Q: What does r²SCAN give for Tl<sub>2</sub>Ag<sub>3</sub>(PO<sub>4</sub>)<sub>3</sub> [C2/c]?
A: The electron mass (at 7° from c) is 0.38 m_e, the electron mass (along b) is 0.40 m_e and the electron mass (at 7° from the normal to the bc plane) is 0.44 m_e.

Q: What does r²SCAN give for Ca<sub>6</sub>SeS<sub>5</sub> [C2/m]?
A: The mean phonon frequency (Ca) is 184 cm-1, the mean phonon frequency (Se) is 139 cm-1 and the mean phonon frequency (S) is 212 cm-1.

Q: What does r²SCAN give for KTl<sub>2</sub>GaF<sub>6</sub> [Fm-3m]?
A: The mean Bader basin volume (K) is 16.7 Å³, the mean Bader basin volume (Tl) is 29.4 Å³, the mean Bader basin volume (Ga) is 6.4 Å³ and the mean Bader basin volume (F) is 14.5 Å³.

Task: estimate the r²SCAN result for barium magnesium niobate [P6<sub>3</sub>/mmc].
Answer: binding energy of a hydrogen-like donor 54.7 meV, orbital radius of a hydrogen-like donor 6.3 Å and static permittivity that screens a point charge 21.7

Q: What does r²SCAN+rVV10 with HSE06 band edges give for monolayer MoSeS stacked on monolayer WS<sub>2</sub>?
A: The electron barrier from the lower sheet into the upper is -0.554 eV.

Q: What does r²SCAN+U give for a FeVSi<sub>2</sub>O<sub>6</sub>(0 1 0) slab [Pbca] (on: cation)?
A: The adsorption energy of CO on a metal or metalloid ion is -1.14 eV, the adsorption energy of H2O on a metal or metalloid ion is -1.30 eV and the adsorption energy of CO on a metal or metalloid ion less that of H2O is 0.16 eV.

Q: What does r²SCAN+rVV10 give for Na2InPuBr6 [R3]?
A: The sizes of spin moments (with spin-orbit coupling, Pu) is 4.64 μB and the net spin moment (with spin-orbit coupling) is 4.86 μB per formula unit.

Q: What does r²SCAN with HSE06 band edges give for RhPb<sub>2</sub>/AlN(0001) (remark: this method failed its lab check)?
A: The electron barrier is 2.47 eV and the hole barrier is 3.14 eV.

Q: What does HSE give for C<sub>10</sub>H<sub>13</sub>BrN<sub>2</sub>O<sub>4</sub> [P2<sub>1</sub>]?
A: The calculated least direct gap is 3.12 eV and the calculated band gap with spin-orbit coupling is 3.04 eV.

Task: estimate the r²SCAN result for GdAl<sub>22</sub>O<sub>34</sub> [P-1].
Answer: formation energy -3.3 eV/atom

Q: What does r²SCAN+rVV10 give for Fm-3m BaF<sub>2</sub>(111) grown on P6<sub>3</sub>/m Si<sub>3</sub>N<sub>4</sub>(0001), lattice match 2?
A: The work of separation is 2.41 J/m², the shortest distance across is 1.70 Å and the interface dipole is -2.36 eV.

Task: estimate the r²SCAN result for Cs<sub>2</sub>LiPuF<sub>6</sub> [Fm-3m].
Answer: magnetisation 0.33 T

Q: What does r²SCAN give for VFeSb [F-43m]?
A: The rms displacement along one axis at 298 K (V) is 0.075 Å, the rms displacement along one axis at 298 K (Fe) is 0.074 Å and the rms displacement along one axis at 298 K (Sb) is 0.071 Å.

Q: What does r²SCAN give for PbSnV<sub>2</sub>O<sub>8</sub> [C2/m]?
A: The energy above hull is 0.0 meV/atom, the cohesive energy is 5.38 eV/atom, the density is 5.08 g/cm³ and the formation energy with spin-orbit coupling is -2.170 eV/atom.

Task: estimate the r²SCAN result for a Cu<sub>3</sub>Sn(1 1 0) slab [Cmcm] (outermost layer Cu, subsurface Cu, Cu, Cu, Sn, Cu and Sn).
Answer: work function 4.5 eV

Q: What does r²SCAN shifted to the HSE06 gap give for KIr(PO<sub>4</sub>)<sub>2</sub> [C2/m]?
A: The calculated onset above band gap is 0.01 eV, the onset of direct absorption at 10 per μm is 1.60 eV and the efficiency of an ideal solar cell 0.5 μm thick by direct absorption is 31.1 %.